Calculated properties

| crystal | symmetry | method | unit cell volume (Z = 4) [Å³] |
|---|---|---|---|
| thallium tetrafluoroaluminate | Cmc2₁ | r2SCAN | 363.4 |